Computed values

Compound; Symmetry; System; Functional; Lowest ω_opt(Γ) (< 0 if imaginary) [cm⁻¹]
BaSr2Cu4; Immm; -; DFT-PBEsol; 59.83
Au2LiSi; Fm-3m; -; DFT-r2SCAN; 70.70
Al4Ni3Fe; P4/mmm; (100) in-plane biaxial strain of -2.4%; DFT-PBEsol; 127.2
NiCoLaAs2; I-4m2; -; MACE-MPA-0 (machine-learned potential); 33.67